Computed values

orthorhombic NpHgSr$_{2}$S$_{5}$ (Cmc2$_{1}$) by r2SCAN+rVV10 -> effective density of valence states at 300 K 1.3e+19 per cm³, distance to the next valence band of its spin 0.13 eV, distance to the valence top of the other spin 0.21 eV
monoclinic LaSeO$_{4}$F (C2/m) by DFT-r2SCAN -> electron effective mass 1.90 m_e
hexagonal CuLaO$_{2}$ (P6$_{3}$/mmc) by DFT-r2SCAN -> vibrational free energy (50 K) 49 meV/atom, vibrational free energy (100 K) 46 meV/atom, vibrational free energy (200 K) 31 meV/atom, vibrational free energy (298 K) 6 meV/atom, vibrational free energy (600 K) -107 meV/atom, vibrational free energy (1000 K) -315 meV/atom
tetragonal Zn$_{4}$CuRh$_{3}$(100) (I4/mmm) by the study of adsorption in HSE06+D4 (starting from r2SCAN's structures) -> adsorption energy of CO by HSE06+D4 -2.26 eV
orthorhombic Ta$_{2}$NdO$_{6}$F(110) (Imma) by DFT-r2SCAN -> surface energy 1.0 J/m2
monoclinic La$_{6}$SbTe$_{3}$S$_{2}$ (C2/m) by r2SCAN+rVV10 -> nearest neighbours (La–S) 2.97 Å, nearest neighbours (La–Sb) 3.12 Å, nearest neighbours (La–Te) 3.19 Å
tetragonal AlIn$_{5}$Sr (P4/mmm) by DFT-r2SCAN -> mean Bader basin volume (Sr) 19.2 Å³, mean Bader basin volume (In) 30.2 Å³, mean Bader basin volume (Al) 17.5 Å³
Na3FeTe2O9 (C2/m) by r2SCAN+U -> volume 12 Å³/atom
monoclinic Au$_{2}$NiMg$_{8}$ (C2/m) by DFT-r2SCAN -> absorption of a small sphere in water (400 to 700 nm) 14 μm²/μm³, absorption of a small sphere in water (700 to 1350 nm) 3.8 μm²/μm³
ScInCrF6 (C2), (100) surface, 11.6 Å film by r2SCAN+rVV10 -> magnetic moment 0.4 μB/atom
hexagonal Zn$_{3}$SrAs$_{3}$ (P6$_{3}$/m) by r2SCAN+rVV10 -> field gradient Vzz (Sr) -3.75 ×10²¹ V/m², field gradient's asymmetry (Sr) 0.00, quadrupole coupling size (Sr) 27.6 MHz, highest NQR line (Sr) 4.61 MHz, field gradient Vzz (Zn) 4.84 ×10²¹ V/m², field gradient's asymmetry (Zn) 0.24
rhombohedral PtNi$_{2}$Si$_{4}$ (R$\bar{3}$m) by DFT-r2SCAN -> rms displacement along one axis at 298 K (Ni) 0.069 Å, rms displacement along one axis at 298 K (Pt) 0.082 Å, rms displacement along one axis at 298 K (Si) 0.077 Å